C12H12CoN4O4 in C2/c / r2SCAN+rVV10 shifted to the HSE06 gap / long-wavelength index of refraction: 1.71 / ε_inf: 2.93 / refractive index at a wavelength of 589 nm: 1.74 / long-wavelength birefringence: 0.220 / birefringence Δn at 589 nm: 0.250 / constringence: 29
Gd3NpO4Br4 in Amm2 / r2SCAN+rVV10 shifted to the HSE06 gap / index of refraction for a-polarized light (589 nm): 2.10 / RI at 589 nm (along b): 2.11 / refractive index at 589 nm for light polarized along c: 2.01
TaMoCo4 in F-43m / r2SCAN / volume-normalized absorption cross section of a small nanosphere in water (400–700 nm): 10 μm²/μm³ / volume-normalized absorption cross section of a small nanosphere in water (700–1350 nm): 3.8 μm²/μm³
CsS2O4 in P2_1/c / HSE06 / computed minimum vertical gap between the valence and conduction bands: 3.80 eV / computed band gap including spin-orbit coupling: 3.80 eV
HgZn4Se2Te3 in R3m, (11-20) surface plane, 6.3 Å thick film / r2SCAN / computed min. direct gap: 1.869 eV
BaY4Al5 in P4/mmm / r2SCAN / plasma frequency: 3.30 eV / rms electron group velocity at E_F: 4.88 ×10⁵ m/s / figure of merit ρ_0λ: 24.2 ×10⁻¹⁶ Ω m² / lowest Drude plasma frequency: 1.94 eV / maximum plasma frequency: 3.80 eV / resistivity scaling figure of merit ρλ for the best axis: 17.8 ×10⁻¹⁶ Ω m²
Fr2HgI4 in P2_1/m / r2SCAN+rVV10 / formation energy relative to the convex hull: 0.0 meV per atom / density ρ: 5.65 g/cm³ / SOC-corrected formation energy: -1.163 eV per atom
Hf2TaIn in P4/mmm / r2SCAN / ρ_0λ within the basal plane: 10.11 10⁻¹⁶ Ω m² / ρλ along the c-axis: 20.67 10⁻¹⁶ Ω m²
AgAuSiSe3 in Cc / perturbation theory (r2SCAN) / high-frequency dielectric constant used as input to AMSET: 8.1
Sn2Sb2Te5 in Cm / PBEsol+D3(BJ) / ΔE_f: -0.15 eV per atom
ScCuAs2 in I4/mmm / r2SCAN / unsigned quadrupole coupling constant (QCC) of Cu: 5.02 MHz / maximum copper nuclear quadrupole resonance (NQR) frequency: 2.51 MHz
PtAl6Si2 in P-62m / r2SCAN / Pt 5d contribution to N(E_F) in states per eV per Pt atom: 0.10 / Al 3p contribution to N(E_F) in states per eV per Al atom: 0.16 / Si 3p contribution to N(E_F) in states per eV per Si atom: 0.10
C15H11NO3 in P-1 / r2SCAN+rVV10 / nearest-neighbour H–O distance: 1.02 Å / nearest-neighbour C–H distance: 1.08 Å / nearest-neighbour C–O distance: 1.22 Å / minimum C–C interatomic distance: 1.38 Å / nearest-neighbour C–N distance: 1.39 Å
LiMn2(PO4)2·2H2O in P1 / HSE06 / max. abs. magnetic moment per Mn atom (within atomic spheres): 4.25 μ_B
BaTeS3 in Pnma, (011) surface plane / r2SCAN+rVV10 / surface ionisation energy: 5.05 eV
SrSeO4 in P2_1/c, temperature: 300 K / r2SCAN / ω at 50% κ_ph accumulation (100 nm grains): 54 1/cm / ω at 90% κ_ph accumulation (100 nm grains): 370 1/cm
La4Ag2InAl in R-3m / r2SCAN / nearest-neighbour La–Al distance: 3.27 Å / nearest-neighbour La–Ag distance: 3.31 Å / nearest-neighbour La–In distance: 3.38 Å
KYMnWO6 in P2_1 / r2SCAN / shear elastic modulus: 53 GPa / E-modulus: 138 GPa
LiTi2O4 in C2/m / r2SCAN+U shifted to the HSE06 gap / computed optical absorption onset relative to E_g: 0.05 eV / direct absorption edge (α = 10 μm⁻¹): 1.53 eV / α at 589 nm (direct transitions only): 36 per μm / photovoltaic efficiency limit of a 0.5 μm film from direct optical transitions: 30.3 %
Ba9In4H in I4/m / r2SCAN / ΔE_f: -0.45 eV per atom
NaCu2CmF8 in I422 / r2SCAN+U / mean atomic volume: 12.9 Å³/atom
EuCdSn in P63mc / r2SCAN (remark: metallic, and in good metals electrons carry most of the heat) / B/G: 1.38 / longitudinal wave speed c_L: 3.44 km s⁻¹ / transverse elastic wave velocity v_t: 2.09 km s⁻¹ / Debye velocity: 2.31 km s⁻¹ / characteristic Debye temperature Θ: 227 K / minimum lattice thermal conductivity: 0.46 W m-1 K-1
MgCd2O3 in Cc / r2SCAN / elastic stiffness C11: 160 GPa / elastic stiffness C12: 96.9 GPa / elastic stiffness C13: 80.2 GPa / elastic stiffness C22: 163 GPa / elastic stiffness C23: 84.5 GPa / elastic stiffness C33: 164 GPa
Ca5Si2N6 in C2/m, n-type carriers / HSE06 + spin-orbit coupling / S at carrier concentration 1e+18 cm⁻³ and T = 900 K: -696 uV/K / S at carrier concentration 1e+19 cm⁻³ and T = 900 K: -498 uV/K / S at carrier concentration 1e+20 cm⁻³ and T = 900 K: -301 uV/K / S at carrier concentration 1e+21 cm⁻³ and T = 900 K: -118 uV/K